First-principles data

[r2SCAN+U] monoclinic CoNaKO3 in C2/c: electron effective mass in a direction tilted 2 degrees from the c axis = 1.2 m_0, electron effective mass m* along a direction tilted 2° from the reciprocal axis a* = 2.4 m_0
[r²SCAN] tetragonal Mg2PCl in I-42d: magnetic moment per atom = 0.0 μ_B/atom
[vdW-DF3-opt2] orthorhombic Ir2SrB2 in Fddd: average DOS within approximately ±0.2 eV of the Fermi level = 0.177 states/eV per atom
[r²SCAN] rhombohedral HfIn3Na3S8 in R-3m: average Bader volume of Na = 9.4 Å^3, average Bader volume of In = 14.9 Å^3, average Bader volume of Hf = 12.2 Å^3, average Bader volume of S = 30.8 Å^3
[PBEsol] monoclinic PbPd6Sb in Cm: average DOS within approximately ±0.4 eV of the Fermi level = 0.439 states/eV per atom, E − E(P4/mmm ordering) = -0.595 meV/atom
[DD-RSH-CAM] monoclinic Al7BN8 in Cm, As interstitial defect: FWHM at room temperature of the luminescence from hole capture by a centre of charge 0 = 0.73 eV
[r²SCAN] FrPdF5 in Imma: number of electrons in occupied 4d states per Pd atom = 7.5, centre of gravity of the occupied Pd 4d states with respect to the top of the valence band = -3.58 eV, number of electrons in occupied 2p states per F atom = 5.6, centre of gravity of the occupied F 2p states with respect to the top of the valence band = -2.60 eV
[r²SCAN] tetragonal Sn2AuCu2Ag in I4mm: lowest zone-centre optic mode frequency (negative when imaginary) = 44.85 cm^-1
[r2SCAN+rVV10] monolayer SnO on VS2: unrelaxed work of separation W_sep = 0.272 J m-2, height of the monolayer above the substrate surface = 3.35 angstrom, work function Φ of the contact = 5.67 eV, sheet-induced vacuum level shift = -0.574 eV
[Stillinger-Weber (force field)] rhombohedral HgCd4Te5 in R3m: lowest zone-centre optic mode frequency (negative when imaginary) = 26.90 cm^-1
[HSE06+SOC] tetragonal Ti2Y2O5S2 in I4/mmm: undoped Seebeck coefficient at 900 K in the density-of-states scattering model = -222 uV/K
[HSE06] tetragonal K5NbC8N8 in I-4: calculated band gap = 2.7 eV